First-principles data

* RuMoCaP2 (I-4m2): HSE06 hybrid DFT calculated band gap 0.00 eV
* LaGeSbO6 (P312): r2SCAN meta-GGA shear modulus 64.1 GPa, Young's modulus 169 GPa, Poisson ratio 0.32, density 5.97 g/cm³, hydrostatic bulk modulus 149 GPa, universal anisotropy index 0.99
* TaTi5C6 (C2/m): r2SCAN meta-GGA density 6.61 g/cm³, energy above competing phases -3 meV/atom, cohesive energy 7.40 eV/atom, states at Fermi level 0.18 per eV per atom
* amorphous HfO2, S on Hf's site, mean over sites: HSE06 hybrid DFT (remark: this method failed its lab check; a learned potential made the glass) effective correlation energy U (charge +1) -2.78 eV, effective correlation energy U (charge 0) 2.98 eV
* IrBiTe (P21/c): r2SCAN+rVV10 plasma frequency 1.65 eV, rms Fermi velocity 4.39 ×10⁵ m/s, resistivity times mean free path 84.7 ×10⁻¹⁶ Ω m², lowest plasma frequency 1.42 eV, highest plasma frequency 1.87 eV, resistivity times mean free path along best axis 67.3 ×10⁻¹⁶ Ω m²
* Ga16Cu3Sc4 (P4/mmm): r2SCAN meta-GGA states at the Fermi level per eV per atom of its element (Sc 3d) 0.64, states at the Fermi level per eV per atom of its element (Cu 3d) 0.12, states at the Fermi level per eV per atom of its element (Ga 4s) 0.10, states at the Fermi level per eV per atom of its element (Ga 4p) 0.22
* Rh3Ca5 (P63/mcm): r2SCAN meta-GGA interband ε2 (0.5 eV) 62, interband ε2 (0.75 eV) 33, interband ε2 (1 eV) 27, interband ε2 (1.25 eV) 22, interband ε2 (1.5 eV) 19, interband ε2 (2 eV) 12
* ordered AgGeSbSe2.5S0.5 (Pc): r2SCAN meta-GGA volume 25.4 Å³ per atom
* Sn3InPd4La2 (P-4m2), (001) face, outermost layer Pd, subsurface InSn and, on the other side, outermost layer La, subsurface Sn: r2SCAN meta-GGA mean surface energy 1.19 J/m², mean tensile surface stress averaged over directions -0.5 N/m
* MgAg3In3 (R-3), (10-10) surface: r2SCAN meta-GGA surface energy 0.71 J/m²
* TaTi2YO8 (C2/m): r2SCAN meta-GGA formation energy -3.35 eV per atom
* MnFeP2 (P21/m): r2SCAN meta-GGA plasma frequency 1.70 eV, rms Fermi velocity 2.12 ×10⁵ m/s, resistivity times mean free path 39.7 ×10⁻¹⁶ Ω m², lowest plasma frequency 1.45 eV, highest plasma frequency 1.86 eV, resistivity times mean free path along best axis 32.4 ×10⁻¹⁶ Ω m²
* Mn4Na3Te6 (C2/m): r2SCAN+rVV10 bulk modulus 22 GPa
* SnHf2 (Cmmm): SevenNet-0 (machine-learned potential) volume 22.0 Å³ per atom
* CoSc3C4 (Immm): r2SCAN meta-GGA mean interband ε2 from 800 to 2500 nm 16
* SnCo2Si2 (P-3m1): rSCAN density of states within about 0.2 eV of the Fermi level 0.345 states/eV per atom
* K4LiRh3O8 (R-3m): r2SCAN meta-GGA volume 12.5 Å³ per atom
* AlMg30CuO32 (P4/mmm): HSE06 hybrid DFT calculated band gap with spin-orbit coupling 3.41 eV
* Rh12CaB6 (R-3m): r2SCAN meta-GGA mean Bader charge (Ca) 1.50 e, mean Bader charge (Rh) -0.14 e, mean Bader charge (B) 0.04 e
* ordered MgAs0.5P3.5 (P1), under uniaxial strain of -1% in the [001] direction: B3LYP calculated smallest direct gap 1.778 eV
* YLaAsS (R3m): r2SCAN+rVV10 volume 24.9 Å³ per atom
* Co7U3B2 (P63/mmc): r2SCAN meta-GGA calculated band gap 0.00 eV
* Ba8Sn2Bi (C2/m): r2SCAN meta-GGA (remark: metallic, and in good metals electrons carry most of the heat) bulk over shear modulus 1.77, longitudinal sound speed 2.46 km/s, transverse sound speed 1.40 km/s, mean sound speed 1.56 km/s, Debye temperature 127 K, minimum lattice thermal conductivity 0.22 W/(m K)
* Ta2MnRa3O9 (P-3m1): r2SCAN+U shifted to the HSE06 gap onset of direct absorption at 1 per μm 4.28 eV, calculated onset above band gap 0.33 eV, onset of direct absorption at 10 per μm 5.38 eV, direct absorption at 589 nm 0.00 per μm, efficiency of an ideal solar cell 0.5 μm thick by direct absorption 0.0 %